Task: estimate the WC result for KSr2AsO (space group P4/mmm).
Answer: directionally averaged hole effective mass (harmonic mean) 0.272 m_0

Q: What does r²SCAN give for the Cu2Sb–AlGaN2 (10-10) interface?
A: The interface energy E_int is 1.70 J/m2.

Q: What does r²SCAN give for Sr2LuRuO6 (space group P21/c)?
A: The magnetization is 0.00 T and the energy advantage of parallel spin alignment over the best alternative arrangement is -39 meV per magnetic atom.

Q: What does MACE-MPA-0 (machine-learned potential) give for GeIr3Ni3Si5 (space group Pmm2)?
A: The Debye temperature (elastic) is 353.7 K.

Task: estimate the r2SCAN+U result for Na2MnFe2(PO4)3 (space group C2/c).
Answer: principal component of the electric field gradient at the manganese site 3.16 ×10²¹ V/m², EFG asymmetry parameter η at the Mn site 0.58, size of the Mn NMR quadrupolar coupling CQ 25.2 MHz, highest Mn NQR frequency 7.14 MHz, principal component of the electric field gradient at the iron site 6.33 ×10²¹ V/m² and EFG asymmetry parameter η at the Fe site 0.30

Task: estimate the r²SCAN result for HfO8PbZr2 (space group I-42m) (at p = 10 GPa).
Answer: theoretical energy band gap 2.77 eV

Q: What does r2SCAN+SOC give for CGe3Si2 (space group Cm)?
A: The theoretical energy band gap is 0.00 eV.

Q: What does GGA-PBEsol give for Al2Ni (space group Fm-3m)?
A: The ω_max(Γ) of the simulation cell is 336.0 cm^-1.

Q: What does r²SCAN give for InS4ScZn (space group Imma) (for T = 300 K)?
A: The κph is 5.4 W m⁻¹ K⁻¹, the lattice contribution to thermal conductivity in the isotopically pure limit is 5.5 W m⁻¹ K⁻¹, the lattice contribution to the thermal conductivity with 100 nm grains is 2.7 W m⁻¹ K⁻¹, the phonon thermal diffusivity is 3.0 mm²/s, the ρc_v is 1.79 MJ/(m³ K) and the anharmonic linewidth/frequency (heat-capacity-weighted, %) is 2.3.

Task: estimate the HSE06 + spin-orbit coupling result for a Ge/Si0.40625Ge0.53125Sn0.0625 heterostructure, (001) orientation, at the in-plane lattice constant of Ge.
Answer: ΔEc (Si0.40625Ge0.53125Sn0.0625 relative to Ge) -0.132 eV, ΔEv (Ge relative to Si0.40625Ge0.53125Sn0.0625) 0.193 eV, theoretical band gap of Ge 0.716 eV and theoretical band gap of Si0.40625Ge0.53125Sn0.0625 0.776 eV

Q: What does r²SCAN give for the Pd2Ga–ZnTe (110) interface?
A: The interface energy E_int is 0.99 J/m2.

Task: estimate the r²SCAN result for Ag2Y2Zn15 (space group R-3m).
Answer: unscreened plasma energy of the conduction electrons 4.30 eV, lowest of the three principal unscreened plasma energies 3.97 eV, first (lowest) plasmon energy 11.84 eV, localised surface plasmon Q factor (−ε1/ε2) for 633 nm light 0.09, fraction of incident sunlight absorbed by an opaque specimen 33 % and daylight transmittance of a 10 nm film 20 %